DFT results

[HSE06 hybrid DFT] Cu2SrBa3As2O2 (Pm): unit-cell volume (10 atoms) = 238.6 Å³, volume per atom = 23.86 Å³
[DFT (PBEsol)] GaPdRhFe (F-43m): cell volume (16 atoms) = 215.5 Å³